DFT results

Formula  Space group  System  Theory  V/N [Å³/atom]
Ti3CoS6  R3  R3 order with 55% unlike pairs  PET-OMat-S (machine-learned potential)  17.5
Li2TlGaSe4  #82  -  r²SCAN+rVV10  24.9
V2S3Se  #6  -  r²SCAN+D3(BJ)  18.1
HgGaSSe  #160  -  r²SCAN+D3(BJ)  23.8